With LDA (VWN), we obtain for Ta2Ti3Nb4 (Fmmm) (remark: doubtful: it includes the strain energy of another functional's geometry) an energy relative to the composition-weighted average of Ta5Nb4 and Ti5Nb4 in their Fmmm forms of 23.70 meV atom⁻¹.